DFT results

Sr<sub>2</sub>ZnTeO<sub>6</sub> in #12; r2SCAN; unit cell volume (Z = 2): 251.4 Å³; volume per atom: 12.57 Å³
Ba<sub>12</sub>Mg<sub>2</sub>ZrAs<sub>8</sub>Te<sub>4</sub> in #3; r2SCAN+rVV10; unit cell volume (Z = 1): 976.6 Å³